Calculations on Ag1 Al5 Se8 [P$\bar{4}$2m] (at 300 K) with r²SCAN+rVV10 yield a 3rd-order/2nd-order force ratio in percent for thermal displacements with classical statistics of 18, a four-phonon scattering as a percentage of all scattering of heat-carrying phonons of 14 and a coherence contribution to lattice thermal conductivity in percent of 6. Calculations on kotoite-type nickel orthoborate (at 300 K) with r²SCAN+U yield a 3rd-order/2nd-order force ratio in percent for thermal displacements with classical statistics of 14, a four-phonon scattering as a percentage of all scattering of heat-carrying phonons of 4 and a coherence contribution to lattice thermal conductivity in percent of 3.